Simulation summary

We ran DFT (r2SCAN) on YNb2B6 in P6/mmm and found that its elastic constant C11 is 546 GPa, its elastic constant C12 is 69.2 GPa, its elastic constant C13 is 152 GPa, its elastic constant C33 is 385 GPa and its elastic constant C44 is 222 GPa.